ZrSrGe₂O₇ (C2, monoclinic); HSE; electronic permittivity: 3.27; refractive index: 1.81; birefringence: 0.041; reflectance below the gap: 0.083; electronic polarisability: 15.8 Å³ per formula unit
VCrO₃ (R3̄, rhombohedral); r2SCAN+U and HSE06; electronic permittivity: 5.58; ionic permittivity: 7.28; refractive index: 2.36; birefringence: 0.059; reflectance below the gap: 0.164; electronic polarisability: 7.17 Å³ per formula unit
Be₂MgAs₂ (P3̄m1, trigonal); r²SCAN; electronic permittivity: 9.40; ionic permittivity: 8.48; refractive index: 3.07; birefringence: 0.017; reflectance below the gap: 0.258; electronic polarisability: 14.0 Å³ per formula unit
Ba₂Se₃O₈ (P1̄, triclinic); r²SCAN (remark: has imaginary modes); electronic permittivity: 2.95; refractive index: 1.72; birefringence: 0.144; reflectance below the gap: 0.070; electronic polarisability: 23.5 Å³ per formula unit; highest polar longitudinal frequency: 876 cm-1
Zr₅Sc₂O₁₃ (R3, rhombohedral); HSE; electronic permittivity: 4.52; refractive index: 2.13; birefringence: 0.008; reflectance below the gap: 0.130; electronic polarisability: 29.6 Å³ per formula unit
SnAg₂F₈ (C2/m, monoclinic); HSE; electronic permittivity: 2.72; refractive index: 1.65; birefringence: 0.222; reflectance below the gap: 0.060; electronic polarisability: 13.4 Å³ per formula unit
Ba₃Mo₂O₁₈P₄ (P1̄, triclinic); HSE; electronic permittivity: 3.03; refractive index: 1.74; birefringence: 0.045; reflectance below the gap: 0.073; electronic polarisability: 37.8 Å³ per formula unit
thulium aluminum garnet (Al₅Tm₃O₁₂); HSE06+D3; electronic permittivity: 3.28; lowest optical vibration at Γ: 94 cm⁻¹; highest vibration at Γ, with the longitudinal shift: 909 cm⁻¹
KMnCl₃·2H₂O (P1̄, triclinic); r2SCAN+U and HSE06; electronic permittivity: 2.53; ionic permittivity: 3.72; refractive index: 1.59; birefringence: 0.081; reflectance below the gap: 0.052; electronic polarisability: 14.2 Å³ per formula unit
Cd₄MgTe₅ (I4̄m2, tetragonal); r2SCAN and r2SCAN+rVV10; electronic permittivity: 6.86; ionic permittivity: 2.82; refractive index: 2.62; birefringence: 0.018; reflectance below the gap: 0.200; electronic polarisability: 54.3 Å³ per formula unit
Sr₂SiSe₄ (Ama2, orthorhombic); r2SCAN and r2SCAN+rVV10; electronic permittivity: 5.09; ionic permittivity: 5.41; refractive index: 2.26; birefringence: 0.063; reflectance below the gap: 0.149; electronic polarisability: 27.2 Å³ per formula unit
seligmannite CuPbAsS₃; PBE+D3; electronic permittivity: 10.3